{"formula": "Sb2SeTe2", "sg": "P21/m", "xc": "rVV10", "volume of the conventional unit cell [Å³]": 324.4, "number of atoms in the cell": 10, "volume per atom [Å³]": 32.44}
{"formula": "AuCuF6", "sg": "C2", "xc": "SevenNet-l3i5 (machine-learned potential)", "volume of the unit cell (Z = 2) [Å³]": 208.2}
{"formula": "WNb3", "sg": "P2/m", "xc": "DFT-LDA", "cell volume (Z = 1) [Å³]": 66.67}
{"formula": "wurtzite AlSb", "sg": "P63mc", "xc": "RPBE+D3", "volume of the conventional unit cell (Z = 2) [Å³]": 118.5}
{"formula": "BaSrPt2Te2", "sg": "Imm2", "xc": "GGA-PBEsol", "cell volume [Å³]": 647.4, "number of formula units Z": 4}
{"formula": "Cd2Al3InO8", "sg": "R-3m", "xc": "GGA-PBEsol", "unit cell volume (hexagonal axes) [Å³]": 471.8, "number of formula units Z": 3}
{"formula": "Pu2Au2In", "sg": "P4/mbm", "xc": "r²SCAN", "remark": "not the ground state", "volume of the unit cell [Å³]": 249.4, "number of formula units Z": 2}
{"formula": "Sc3Al2N5", "sg": "I4/mmm", "xc": "r²SCAN", "unit cell volume [Å³]": 207.0, "number of formula units Z": 2}
{"formula": "Hf2Zr2O", "sg": "P-3m1", "xc": "rMS-RPBEl", "conventional cell volume (5 atoms) [Å³]": 93.57, "volume per atom [Å³]": 18.71}
{"formula": "BaSrTi2O6", "sg": "I4mm", "xc": "r²SCAN", "volume of the unit cell (20 atoms) [Å³]": 249.2, "volume per atom [Å³]": 12.46}
{"formula": "Y8Ru3Pt21", "sg": "Fm-3m", "xc": "r²SCAN", "volume of the conventional unit cell [Å³]": 4383, "number of atoms in the cell": 256, "volume per atom [Å³]": 17.12}
{"formula": "SnGe", "sg": "Pmma", "xc": "MACE-MPA-0 (machine-learned potential)", "conventional cell volume [Å³]": 117.4, "number of atoms in the cell": 4}
{"formula": "Hg2SrZnO4", "sg": "P2/m", "xc": "r2SCAN+D3(BJ)", "unit cell volume (Z = 1) [Å³]": 130.0}
{"formula": "CrCo2Ge", "sg": "Fm-3m", "xc": "GGA-PBEsol", "unit cell volume (16 atoms) [Å³]": 181.1}
{"formula": "C3H7O3Br", "sg": "P1", "xc": "r2SCAN+D4", "unit cell volume [Å³]": 155.0, "number of formula units Z": 1}
{"formula": "Co2NiCu3", "sg": "P3m1", "xc": "MACE-MPA-0 (machine-learned potential)", "unit cell volume (Z = 1) [Å³]": 68.59}
{"formula": "Sc2BiSbO8", "sg": "Cmmm", "xc": "SevenNet-0 (machine-learned potential)", "conventional cell volume [Å³]": 307.4, "number of atoms in the cell": 24, "volume per atom [Å³]": 12.81}
{"formula": "chalcopyrite CuBSe2", "xc": "SevenNet-0 (machine-learned potential)", "unit cell volume (Z = 4) [Å³]": 276.4}
{"formula": "Li2ScO6Cl", "sg": "R-3", "xc": "HSE", "cell volume (hexagonal axes, Z = 3) [Å³]": 268.9}
{"formula": "FePdPt2", "sg": "P4/mmm", "xc": "r²SCAN", "cell volume V (4 atoms) [Å³]": 58.37}
{"formula": "Mg2HfRh4Ga", "sg": "P4/mmm", "xc": "r²SCAN", "unit-cell volume [Å³]": 118.8, "number of formula units Z": 1, "volume per atom [Å³]": 14.85}
{"formula": "ZrV2Al4", "sg": "I4/mmm", "xc": "r²SCAN", "unit cell volume [Å³]": 225.0, "number of formula units Z": 2}
{"formula": "AlYO3", "sg": "R-3c", "xc": "GGA-PBEsol", "unit cell volume (hexagonal axes, Z = 6) [Å³]": 302.1}
{"formula": "InAl4PAs4", "sg": "Cm", "xc": "HSE", "unit cell volume [Å³]": 468.0, "number of atoms in the cell": 20, "volume per atom [Å³]": 23.40}
{"formula": "MgScIr4", "sg": "F-43m", "xc": "r²SCAN", "unit cell volume (24 atoms) [Å³]": 394.8, "volume per atom [Å³]": 16.45}
{"formula": "TcSi3", "sg": "Cmce", "xc": "r²SCAN", "volume of the unit cell (Z = 8) [Å³]": 497.0}
{"formula": "CsPSSe2", "sg": "Immm", "xc": "PBEsol+D3(BJ)", "remark": "doubtful: it relaxed to a cell whose proportions differ from the given one's by over 8%", "volume of the unit cell [Å³]": 554.7, "number of atoms in the cell": 20, "volume per atom [Å³]": 27.73}
{"formula": "Y4AsP2S", "sg": "P2/m", "xc": "r²SCAN", "cell volume V [Å³]": 183.4, "number of atoms in the cell": 8}
{"formula": "CsTbGeBr6", "sg": "P312", "xc": "r2SCAN+rVV10", "conventional cell volume [Å³]": 357.7, "number of atoms in the cell": 9, "volume per atom [Å³]": 39.74}
{"formula": "SrTi2Pt2", "sg": "I4/mmm", "xc": "r²SCAN", "unit cell volume [Å³]": 209.2, "number of atoms in the cell": 10}
{"formula": "Pd2I5Br", "sg": "Cc", "xc": "r2SCAN+rVV10", "unit cell volume [Å³]": 1013, "number of atoms in the cell": 32}
{"formula": "MnFe4Co2Pd", "sg": "P42/mmc", "xc": "MACE-MPA-0 (machine-learned potential)", "volume of the conventional unit cell (16 atoms) [Å³]": 198.2}